PdN2Se in Cmcm by r2SCAN+rVV10 → formation enthalpy -0.09 eV atom⁻¹
C20H44Li2N4 in P-1, Li vacancy by r2SCAN+rVV10 with HSE06 band edges → (0/-1) thermodynamic transition level above the valence band edge 1.63 eV, (0/-1) thermodynamic transition level below the conduction band edge 2.70 eV
Ga3Pt5Ba in Cmcm by r2SCAN → bare Drude plasma energy 3.40 eV, lowest of the three principal unscreened plasma energies 2.95 eV, first (lowest) plasmon energy 12.20 eV, −Re(ε)/Im(ε) at a wavelength of 633 nm 0.11, solar absorptance of an opaque sample 40 %, visible transmittance T_vis at a film thickness of 10 nm 26 %
C2H8Cl6CuNZr in P21/c by r2SCAN+rVV10 → average partial charge on nitrogen by Bader partitioning -1.09 e, average partial charge on hydrogen by Bader partitioning 0.18 e, average partial charge on copper by Bader partitioning 0.67 e, average partial charge on zirconium by Bader partitioning 2.40 e, average partial charge on carbon by Bader partitioning 0.25 e, average partial charge on chlorine by Bader partitioning -0.65 e
Gd0.75Dy0.25VO3 in Pnma, random alloy by r2SCAN+U → mixing energy per atom (ΔE_mix) -1.1 meV per atom, Ω (regular solution model) -0.030 eV per shared site, total spin moment without the Dy 4f contribution 0.65 μB per atom, ρ 7.49 g/cm3, excess volume over the linear Vegard interpolation between end members -0.2 %
Ir4Mn in I4/m by WC (remark: not the ground state) → computed electronic band gap 0.00 eV
PtNiSi2 in P21/m by r2SCAN → critical temperature Tc (Coulomb pseudopotential μ* = 0.10) 1.1 K, critical temperature Tc (Coulomb pseudopotential μ* = 0.16) 0.20 K
Ti2Al2GeO9 in C2/m, substitutional S on the O site (S(O)) (site 3 of 7), 1/18 substitution by HSE06 → substitution energy 2.80 eV
ordered Ga0.125Al0.875N in Cmmm, under biaxial strain of -1% in the (001) plane by r2SCAN → softest optical mode frequency at q = 0 (negative if unstable) 198.8 cm^-1, orientation-averaged phonon thermal conductivity at 300 K 40.80 W/(m K), Tr(κL)/3 at 300 K with zero isotopic mass variance 41.04 W/(m K)
Y2TlCsSe4 in P-6m2 by r2SCAN+rVV10 → DOS effective mass md* of the conduction band 2.4 mₑ, NC (300 K) 9.2e+19 cm⁻³, splitting between the lowest and second-lowest conduction bands 0.24 eV, effective mass of holes 0.71 mₑ, hole density-of-states effective mass 1.0 mₑ, effective valence band density of states (300 K) 2.6e+19 cm⁻³
NaIBr6 in R-3 by HSE06 → computed electronic band gap 2.74 eV
CdCaLi2Sb2 in Pmc21 by r2SCAN → shortest Li–Sb bond length 2.77 Å, shortest Cd–Sb bond length 2.83 Å, shortest Ca–Sb bond length 3.13 Å